DFT results

| Crystal | Space group | Method | Result |
|---|---|---|---|
| Zn4SSe3 | Pm | Stillinger-Weber (force field) | unit cell volume 176.6 Å³; number of formula units Z 1 |
| α-silver(II) sulfate | C2/c, No. 15 | r2SCAN+rVV10 | unit cell volume (96 atoms) 1209 Å³; volume per atom 12.59 Å³ |
| gallium aluminum phosphide GaAl₃P₄ | Cm, No. 8 | PET-OMAD-S (machine-learned potential) | unit cell volume 326.1 Å³; number of formula units Z 2 |
| ordered Mg₀.₅Zn₀.₅O | Pmmn, No. 59 | r²SCAN | unit cell volume (16 atoms) 152.3 Å³; volume per atom 9.516 Å³ |